Calculated properties

Task: estimate the r2SCAN, from the Fermi surface result for Sc2Rh3Ga (space group P-3m1).
Answer: mean plasma frequency 2.02 eV

Q: What does HSE06 give for ordered In0.25Ga0.25Al0.5P (space group Cm)?
A: The theoretical band gap is 2.23 eV.

Q: What does r2SCAN with HSE06 band edges give for P on S's site in RhSnS (space group P21/c) (in the growth that favours it most)?
A: The formation energy with Fermi level at valence band top (charge 0) is 1.64 eV and the formation energy with Fermi level at valence band top (charge -1) is 1.65 eV.

Task: estimate the r2SCAN+rVV10 result for Ag2TcCl6 (space group R-3).
Answer: electron density of states mass 4.7 m_e, effective density of conduction states at 300 K 2.6e+20 per cm³, distance to the next conduction band of its spin 0.08 eV, hole mass 3.9 m_e, hole density of states mass 4.2 m_e and effective density of valence states at 300 K 2.2e+20 per cm³

Task: estimate the r2SCAN result for ScCoAl4 (space group Pmma).
Answer: nearest neighbours (Co–Al) 2.28 Å and nearest neighbours (Sc–Co) 2.67 Å

Q: What does r2SCAN give for a (110)-oriented Ti3Ni4Sb4 surface (space group I-42m) (TiNi2Sb2-terminated, with Ni beneath, from the bulk band edges)?
A: The surface ionization energy is 4.70 eV.

Task: estimate the r2SCAN+rVV10 result for amorphous lanthanum oxynitride (LaO1.225N0.183) (remark: a learned potential made the glass).
Answer: Cahill-Pohl minimum thermal conductivity at 300 K 0.65 W/(m K), Cahill-Pohl minimum thermal conductivity at high temperature 0.69 W/(m K), longitudinal speed of sound 4.28 km/s and transverse speed of sound 2.14 km/s

Task: estimate the MACE-MPA-0 (machine-learned potential) result for delafossite YCuO2 (space group R-3m) (biaxial ε∥ = +1%, (11-20) plane).
Answer: volume 16.1 Å³ per atom

Q: What does r2SCAN+rVV10 give for a (110)-oriented C16H12CoN6S2 surface (space group C2/c) (S-terminated, with H and CH2 beneath)?
A: The surface energy is 0.15 J/m².

Task: estimate the r2SCAN with spin–orbit coupling result for Y6Ge3S14 (space group P3).
Answer: r2SCAN gap with the coupling 1.50 eV

Task: estimate the r2SCAN result for Pb2(BO3)F (space group P6_3/m) (remark: without LO-TO splitting).
Answer: highest zone-center phonon 1344 cm⁻¹

Task: estimate the r2SCAN result for Ba6Ga5O (space group R-3c).
Answer: electrons per atom (filled shells, Ba 5p) 5.9, band centre from the Fermi level (filled shells, Ba 5p) -14.27 eV, electrons per atom (filled shells, Ga 4s) 1.3, band centre from the Fermi level (filled shells, Ga 4s) -5.63 eV, electrons per atom (filled shells, Ga 4p) 2.6 and band centre from the Fermi level (filled shells, Ga 4p) -1.80 eV